First-principles data

Within r²SCAN, perovskite RhCaO3 (space group Pnma, no. 62) is found to have a volume magnetization μ0M of 0.21 T and a spin polarization ratio at the Fermi level of -100 %.

Within r2SCAN+U+rVV10, Fe2CaRbCl8 (space group C2/m, no. 12) is found to have a volume magnetization μ0M of 0.30 T and a spin polarization ratio at the Fermi level of -100 %.

Within r²SCAN, NbCo4Ru (space group F-43m) is found to have a volume magnetization μ0M of 1.18 T and a spin polarization ratio at the Fermi level of -17 %.

BaVO(H2PO4)(PO4)·H2O (space group P21/c, no. 14) was studied in r2SCAN+U, where its volume magnetization μ0M equals 0.060 T.

Within r²SCAN, La4PtSi3 (space group Pmm2) is found to have a volume magnetization μ0M of 0.062 T and a spin polarization ratio at the Fermi level of -15 %.

Within r2SCAN+U, V4AmCe3O16 (space group P-4m2, no. 115) is found to have a volume magnetization μ0M of 0.30 T and a spin polarization ratio at the Fermi level of 100 %.

Within r²SCAN, Co5FeZr6 (space group Cmmm, no. 65) is found to have a volume magnetization μ0M of 0.31 T and a spin polarization ratio at the Fermi level of 56 %.

Within r2SCAN+U, MoCeBO6 (space group P21/c, no. 14) is found to have a volume magnetization μ0M of 0.10 T.